Simulation summary

With r2SCAN+rVV10, we obtain for Pt$_2$ThGe$_2$ in I4/mmm a cell volume V of 189.9 Å³, a number of atoms in the cell of 10 and a volume per atom of 18.99 Å³. With r2SCAN+rVV10, we obtain for SnNaF$_3$ in R$\bar{3}$ a conventional cell volume (hexagonal axes) of 540.9 Å³ and a number of formula units Z of 6. Calculations on Ag$_2$LaSrGe$_2$ in P$\bar{3}$m1 with GGA-PBEsol yield a conventional cell volume of 142.9 Å³ and a number of formula units Z of 1. Calculations on BiYSr$_2$Se$_5$ in C2/m with r²SCAN yield a unit cell volume of 1133 Å³ and a number of atoms in the cell of 36. With MACE-MPA-0 (machine-learned potential), we obtain for LiInO2 in P63/mmc a unit cell volume (Z = 2) of 112.0 Å³. Calculations on AgSc$_2$O$_6$P in P$\bar{1}$ with r2SCAN+rVV10 yield a volume of the unit cell of 235.2 Å³ and a number of atoms in the cell of 20. Calculations on LaPdSi in P-6m2 with GGA-PBEsol yield a cell volume (3 atoms) of 65.25 Å³. With r2SCAN+rVV10, we obtain for Be$_4$CdTe$_5$ in P2$_1$ a cell volume V (20 atoms) of 488.6 Å³. Calculations on cassiterite (SnO$_2$) with rigid-ion Morse (force field) yield a unit-cell volume (6 atoms) of 71.80 Å³. With r²SCAN, we obtain for ZrGe2 in Cmcm a cell volume V (12 atoms) of 219.1 Å³. With PBE+D3(BJ), we obtain for Mg$_4$H$_2$O$_5$ in P$\bar{3}$m1 a volume of the unit cell (11 atoms) of 94.01 Å³. With SCAN, we obtain for Mg2AuCd in Fm-3m a unit cell volume (16 atoms) of 288.8 Å³. With SevenNet-0 (machine-learned potential), we obtain for Ge$_2$ZrHfO$_6$ in P4/mmm a cell volume V (10 atoms) of 139.7 Å³. With HSE, we obtain for VCaSiO$_5$ in C2/c a conventional cell volume (Z = 4) of 358.4 Å³. Calculations on wurtzite AlP with DFT-LDA yield a cell volume of 80.04 Å³ and a number of atoms in the cell of 4. Calculations on 4H-GaSe with rev-vdW-DF2 yield a unit-cell volume (Z = 8) of 397.3 Å³ and a volume per atom of 24.83 Å³.